Simulation summary

crystal & space group & theory & result \\
\hline
La3Ni2Ge3 & Cmcm & r²SCAN & energy above hull (E$_{hull}$) 16 meV/atom; cohesive energy 4.90 eV atom⁻¹; total density of states (TDOS) at E$_{F}$ 0.46 per eV per atom; unrenormalized Sommerfeld coefficient γ$_{0}$ 8.64 mJ/(mol K²); volumetric mass density 6.89 g/cm^3 \\
rhombohedral Zn$_{12}$Au$_{6}$Mg & R-3 & r²SCAN & energy above hull (E$_{hull}$) 46 meV/atom; cohesive energy 2.29 eV atom⁻¹; total density of states (TDOS) at E$_{F}$ 0.24 per eV per atom; unrenormalized Sommerfeld coefficient γ$_{0}$ 10.8 mJ/(mol K²); volumetric mass density 10.97 g/cm^3; heat of formation with spin-orbit effects included -0.203 eV atom⁻¹ \\
tetragonal Al$_{4}$Pt$_{3}$RuLa$_{2}$ & P-4m2 & r²SCAN & energy above hull (E$_{hull}$) 28 meV/atom; cohesive energy 5.64 eV atom⁻¹; total density of states (TDOS) at E$_{F}$ 0.58 per eV per atom; unrenormalized Sommerfeld coefficient γ$_{0}$ 13.6 mJ/(mol K²); volumetric mass density 9.24 g/cm^3; heat of formation with spin-orbit effects included -1.076 eV atom⁻¹ \\
tetragonal Zn$_{2}$Cu$_{5}$Mg & P4/mmm & r²SCAN & energy above hull (E$_{hull}$) 55 meV/atom; cohesive energy 3.08 eV atom⁻¹; total density of states (TDOS) at E$_{F}$ 0.27 per eV per atom; unrenormalized Sommerfeld coefficient γ$_{0}$ 5.20 mJ/(mol K²); volumetric mass density 7.71 g/cm^3 \\
orthorhombic ScNiLa$_{2}$S$_{5}$ & Cmc2$_{1}$ & r²SCAN & energy above hull (E$_{hull}$) 41 meV/atom; cohesive energy 5.53 eV atom⁻¹; total density of states (TDOS) at E$_{F}$ 0.12 per eV per atom; unrenormalized Sommerfeld coefficient γ$_{0}$ 2.52 mJ/(mol K²); volumetric mass density 4.78 g/cm^3 \\
orthorhombic Hf$_{2}$BaN$_{3}$ & Immm & r²SCAN & energy above hull (E$_{hull}$) 40 meV/atom; cohesive energy 6.50 eV atom⁻¹; total density of states (TDOS) at E$_{F}$ 0.26 per eV per atom; unrenormalized Sommerfeld coefficient γ$_{0}$ 3.72 mJ/(mol K²); volumetric mass density 9.65 g/cm^3; heat of formation with spin-orbit effects included -1.647 eV atom⁻¹ \\
tetragonal InCu$_{3}$Ca$_{2}$Ge$_{4}$ & P-4m2 & r²SCAN & energy above hull (E$_{hull}$) 44 meV/atom; cohesive energy 3.73 eV atom⁻¹; total density of states (TDOS) at E$_{F}$ 0.23 per eV per atom; unrenormalized Sommerfeld coefficient γ$_{0}$ 5.5 mJ/(mol K²); volumetric mass density 6.03 g/cm^3 \\
tetragonal In$_{4}$PdTi$_{3}$ & P4/mmm & r²SCAN & energy above hull (E$_{hull}$) 27 meV/atom; cohesive energy 3.80 eV atom⁻¹; total density of states (TDOS) at E$_{F}$ 0.55 per eV per atom; unrenormalized Sommerfeld coefficient γ$_{0}$ 10.40 mJ/(mol K²); volumetric mass density 7.85 g/cm^3 \\
monoclinic CrMo$_{4}$V$_{8}$ & C2/m & r²SCAN & energy above hull (E$_{hull}$) 31 meV/atom; cohesive energy 4.94 eV atom⁻¹; total density of states (TDOS) at E$_{F}$ 1.03 per eV per atom; unrenormalized Sommerfeld coefficient γ$_{0}$ 31.6 mJ/(mol K²); volumetric mass density 7.83 g/cm^3 \\
SrNi2AsP & I4mm & r²SCAN & energy above hull (E$_{hull}$) 62 meV/atom; cohesive energy 4.27 eV atom⁻¹; total density of states (TDOS) at E$_{F}$ 0.61 per eV per atom; unrenormalized Sommerfeld coefficient γ$_{0}$ 7.20 mJ/(mol K²); volumetric mass density 5.89 g/cm^3 \\
cubic ZnIrRhSc & F-43m & r²SCAN & energy above hull (E$_{hull}$) 47 meV/atom; cohesive energy 5.26 eV atom⁻¹; total density of states (TDOS) at E$_{F}$ 0.45 per eV per atom; unrenormalized Sommerfeld coefficient γ$_{0}$ 4.20 mJ/(mol K²); volumetric mass density 11.28 g/cm^3; heat of formation with spin-orbit effects included -0.728 eV atom⁻¹ \\
monoclinic AmRb$_{4}$O$_{4}$ & C2/m & r²SCAN+rVV10 & energy above hull (E$_{hull}$) 17 meV/atom; cohesive energy 3.82 eV atom⁻¹; total density of states (TDOS) at E$_{F}$ 0.33 per eV per atom; unrenormalized Sommerfeld coefficient γ$_{0}$ 7.11 mJ/(mol K²); volumetric mass density 4.28 g/cm^3; heat of formation with spin-orbit effects included -1.947 eV atom⁻¹ \\
CuZnCr4S8 & F-43m & r²SCAN & energy above hull (E$_{hull}$) 9 meV/atom; cohesive energy 4.04 eV atom⁻¹; total density of states (TDOS) at E$_{F}$ 0.43 per eV per atom; unrenormalized Sommerfeld coefficient γ$_{0}$ 14.1 mJ/(mol K²); volumetric mass density 4.03 g/cm^3 \\
hexagonal Ir$_{3}$Rh$_{2}$Sr & P6/mmm & r²SCAN & energy above hull (E$_{hull}$) 111 meV/atom; cohesive energy 5.77 eV atom⁻¹; total density of states (TDOS) at E$_{F}$ 1.25 per eV per atom; unrenormalized Sommerfeld coefficient γ$_{0}$ 17.64 mJ/(mol K²); volumetric mass density 13.74 g/cm^3; heat of formation with spin-orbit effects included -0.111 eV atom⁻¹ \\
monoclinic AgPt$_{2}$Ge$_{4}$ & C2/m & r²SCAN & energy above hull (E$_{hull}$) 105 meV/atom; cohesive energy 4.44 eV atom⁻¹; total density of states (TDOS) at E$_{F}$ 0.33 per eV per atom; unrenormalized Sommerfeld coefficient γ$_{0}$ 5.46 mJ/(mol K²); volumetric mass density 10.06 g/cm^3; heat of formation with spin-orbit effects included -0.179 eV atom⁻¹ \\
rhombohedral Mo$_{4}$V$_{3}$ & R-3 & r²SCAN & energy above hull (E$_{hull}$) 6 meV/atom; cohesive energy 5.35 eV atom⁻¹; total density of states (TDOS) at E$_{F}$ 0.56 per eV per atom; unrenormalized Sommerfeld coefficient γ$_{0}$ 9.31 mJ/(mol K²); volumetric mass density 8.78 g/cm^3 \\
tetragonal Zn$_{5}$AuAg & P4/mmm & r²SCAN & energy above hull (E$_{hull}$) 68 meV/atom; cohesive energy 2.01 eV atom⁻¹; total density of states (TDOS) at E$_{F}$ 0.27 per eV per atom; unrenormalized Sommerfeld coefficient γ$_{0}$ 4.41 mJ/(mol K²); volumetric mass density 9.30 g/cm^3; heat of formation with spin-orbit effects included -0.063 eV atom⁻¹ \\
orthorhombic NiYSi$_{3}$ & Cmmm & r²SCAN & energy above hull (E$_{hull}$) 0.0 meV/atom; cohesive energy 5.26 eV atom⁻¹; total density of states (TDOS) at E$_{F}$ 0.24 per eV per atom; unrenormalized Sommerfeld coefficient γ$_{0}$ 2.90 mJ/(mol K²); volumetric mass density 4.74 g/cm^3 \\
tetragonal Zn$_{3}$RuTi$_{4}$ & P4/mmm & r²SCAN & energy above hull (E$_{hull}$) 35 meV/atom; cohesive energy 4.05 eV atom⁻¹; total density of states (TDOS) at E$_{F}$ 0.33 per eV per atom; unrenormalized Sommerfeld coefficient γ$_{0}$ 6.16 mJ/(mol K²); volumetric mass density 6.75 g/cm^3 \\
monoclinic Cu$_{5}$Co & C2/m & r²SCAN & energy above hull (E$_{hull}$) 85 meV/atom; cohesive energy 3.95 eV atom⁻¹; total density of states (TDOS) at E$_{F}$ 0.39 per eV per atom; unrenormalized Sommerfeld coefficient γ$_{0}$ 5.46 mJ/(mol K²); volumetric mass density 9.12 g/cm^3 \\
monoclinic Sn$_{4}$Pt$_{2}$La$_{3}$ & C2/m & r²SCAN & energy above hull (E$_{hull}$) 52 meV/atom; cohesive energy 4.99 eV atom⁻¹; total density of states (TDOS) at E$_{F}$ 0.59 per eV per atom; unrenormalized Sommerfeld coefficient γ$_{0}$ 12.51 mJ/(mol K²); volumetric mass density 8.92 g/cm^3; heat of formation with spin-orbit effects included -0.962 eV atom⁻¹ \\
Zr2TiFe4As4 & Pm & r²SCAN & energy above hull (E$_{hull}$) 82 meV/atom; cohesive energy 4.82 eV atom⁻¹; total density of states (TDOS) at E$_{F}$ 0.37 per eV per atom; unrenormalized Sommerfeld coefficient γ$_{0}$ 9.7 mJ/(mol K²); volumetric mass density 6.98 g/cm^3 \\
Sc4C2BiSb & P-6m2 & r²SCAN & energy above hull (E$_{hull}$) 2 meV/atom; cohesive energy 5.35 eV atom⁻¹; total density of states (TDOS) at E$_{F}$ 0.27 per eV per atom; unrenormalized Sommerfeld coefficient γ$_{0}$ 5.12 mJ/(mol K²); volumetric mass density 6.03 g/cm^3; heat of formation with spin-orbit effects included -0.819 eV atom⁻¹ \\
orthorhombic La$_{4}$CaP$_{5}$ & Immm & r²SCAN+rVV10 & energy above hull (E$_{hull}$) 84 meV/atom; cohesive energy 5.32 eV atom⁻¹; total density of states (TDOS) at E$_{F}$ 0.67 per eV per atom; unrenormalized Sommerfeld coefficient γ$_{0}$ 15.7 mJ/(mol K²); volumetric mass density 4.58 g/cm^3 \\
Nb3Zn & Pm-3n & r²SCAN & energy above hull (E$_{hull}$) 73 meV/atom; cohesive energy 5.21 eV atom⁻¹; total density of states (TDOS) at E$_{F}$ 1.08 per eV per atom; unrenormalized Sommerfeld coefficient γ$_{0}$ 10.24 mJ/(mol K²); volumetric mass density 8.37 g/cm^3 \\
BaPdInSi2 & I4mm & r²SCAN & energy above hull (E$_{hull}$) 116 meV/atom; cohesive energy 4.04 eV atom⁻¹; total density of states (TDOS) at E$_{F}$ 0.29 per eV per atom; unrenormalized Sommerfeld coefficient γ$_{0}$ 3.40 mJ/(mol K²); volumetric mass density 6.12 g/cm^3 \\
tetragonal GaIr$_{2}$Mg$_{2}$ & P4/mbm & r²SCAN & energy above hull (E$_{hull}$) 0.0 meV/atom; cohesive energy 4.63 eV atom⁻¹; total density of states (TDOS) at E$_{F}$ 0.16 per eV per atom; unrenormalized Sommerfeld coefficient γ$_{0}$ 1.90 mJ/(mol K²); volumetric mass density 9.97 g/cm^3; heat of formation with spin-orbit effects included -0.499 eV atom⁻¹ \\
Ta4Pt5Zn & P4/mmm & r²SCAN & energy above hull (E$_{hull}$) 0.0 meV/atom; cohesive energy 6.86 eV atom⁻¹; total density of states (TDOS) at E$_{F}$ 0.37 per eV per atom; unrenormalized Sommerfeld coefficient γ$_{0}$ 8.7 mJ/(mol K²); volumetric mass density 18.61 g/cm^3; heat of formation with spin-orbit effects included -0.685 eV atom⁻¹ \\
orthorhombic InAu$_{2}$Ba$_{6}$ & Immm & r²SCAN & energy above hull (E$_{hull}$) 15 meV/atom; cohesive energy 2.89 eV atom⁻¹; total density of states (TDOS) at E$_{F}$ 0.74 per eV per atom; unrenormalized Sommerfeld coefficient γ$_{0}$ 15.75 mJ/(mol K²); volumetric mass density 5.76 g/cm^3; heat of formation with spin-orbit effects included -0.510 eV atom⁻¹ \\
CrSn3Se6 & R3 & r²SCAN+rVV10 & energy above hull (E$_{hull}$) 105 meV/atom; cohesive energy 3.48 eV atom⁻¹; total density of states (TDOS) at E$_{F}$ 0.34 per eV per atom; unrenormalized Sommerfeld coefficient γ$_{0}$ 8.0 mJ/(mol K²); volumetric mass density 5.75 g/cm^3; heat of formation with spin-orbit effects included -0.442 eV atom⁻¹ \\
orthorhombic Al$_{5}$Pd$_{3}$Y$_{2}$ & Cmc2$_{1}$ & r²SCAN & energy above hull (E$_{hull}$) 60 meV/atom; cohesive energy 4.67 eV atom⁻¹; total density of states (TDOS) at E$_{F}$ 0.39 per eV per atom; unrenormalized Sommerfeld coefficient γ$_{0}$ 9.3 mJ/(mol K²); volumetric mass density 5.79 g/cm^3 \\
monoclinic ScSi$_{2}$ & C2/m & r²SCAN & energy above hull (E$_{hull}$) 103 meV/atom; cohesive energy 4.93 eV atom⁻¹; total density of states (TDOS) at E$_{F}$ 0.25 per eV per atom; unrenormalized Sommerfeld coefficient γ$_{0}$ 1.74 mJ/(mol K²); volumetric mass density 3.21 g/cm^3 \\